First-principles data

Q: What does DFT (r2SCAN) give for ScNi6Si6 (P-31m, No. 162)?
A: The N(E) within ~0.4 eV of E_F is 0.497 states/eV per atom.

Task: estimate the SevenNet-0 (machine-learned potential) result for MgSnS2 (R-3m, No. 166) (under 2 GPa).
Answer: lowest Γ-point phonon frequency excluding acoustic modes (imaginary reported as negative) 30.07 cm^-1

Task: estimate the DFT (r2SCAN) result for Zn2GePbAs4 (I-42m, No. 121).
Answer: N(E) within ~0.2 eV of E_F 0.059 states/eV per atom

Q: What does DFT (r2SCAN) give for Y6GeAs2Se3 (C2/m, No. 12)?
A: The Fermi-level density of states is 0.28 per eV per atom.